Calculated properties

Task: estimate the r2SCAN+rVV10 result for Ba2HfO4 (I4/mmm).
Answer: bulk modulus B 124 GPa